Calculated properties

1. orthorhombic Mg8Zn2Al (space group Immm): r²SCAN shortest Mg–Zn distance 2.80 angstrom, shortest Mg–Al distance 2.96 angstrom, distance between nearest magnesium atoms 2.97 angstrom
2. NaY2I2Cl (space group I4/mmm): r²SCAN+rVV10 V/N 30.8 A^3/atom
3. trigonal ordered Sn0.5Si0.125Ge0.375 (space group P3m1): PET-OMAD-S (machine-learned potential) formation enthalpy 0.06 eV per atom
4. monoclinic Cu4CoSi2S7 (space group C2): PBE0-1/3 (remark: not the ground state) total magnetic moment per atom 0.21 μB per atom